First-principles data

crystal	space group	system	theory	remark	cleaving energy [J/m^2]
CdCl2	R-3m	sheet, 2 layers	PBE+D3(BJ)	-	0.2
WMoS3Te	Pmn21	sheet, 2 layers	MACE-MPA-0+D3(BJ) (machine-learned potential)	-	0.5
In4Ga2TeSe5	Cm	sheet, 1 layer	r2SCAN+D3(BJ)	-	0.3
SnCuO2	P4mm	sheet, 1 layer	DFT-LDA	-	0.4
InGaSe2	R3m	sheet, 1 layer	PET-MAD-S 1.6 (machine-learned potential)	doubtful: it includes the strain energy of another functional's geometry	0.1
4H-tin(IV) sulfide	-	freestanding sheet, N = 2 layers	PBE+D3(BJ)	-	0.3
tetradymite (Bi2Te2S)	R-3m	freestanding sheet, N = 2 layers	PBE+D3(BJ)	-	0.4
Hf2SSeTe2	Cm	freestanding sheet, N = 2 layers	PBE+D3(BJ)	-	0.4